1. ScVO4 [Cmcm], Sc vacancy: r2SCAN with HSE06 band edges (remark: further charges may be stable) transition level above valence band (+2/+1) 0.94 eV, transition level below conduction band (+2/+1) 3.69 eV, transition level above valence band (+1/-1) 1.22 eV, transition level below conduction band (+1/-1) 3.41 eV, transition level above valence band (-1/-2) 1.56 eV, transition level below conduction band (-1/-2) 3.06 eV
2. Cs2BO3 [P63/mmc]: r²SCAN electron density of states mass 11 m_e, effective density of conduction states at 300 K 8.7e+20 per cm³, distance to the next conduction band of its spin 0.00 eV, distance to the conduction bottom of the other spin 3.40 eV, hole mass 9.0 m_e, hole density of states mass 9.4 m_e
3. ordered SrSi0.25Ge0.75 [Cm]: BEEF-vdW (remark: doubtful: it includes the strain energy of another functional's geometry) formation energy -0.57 eV/atom
4. orthorhombic Bi2MoO6: r²SCAN energy above hull 0.0 meV/atom, cohesive energy 4.77 eV/atom, density 8.07 g/cm³, formation energy with spin-orbit coupling -1.638 eV/atom; vs observed: density 8.26 g/cm³ (γ, observed density)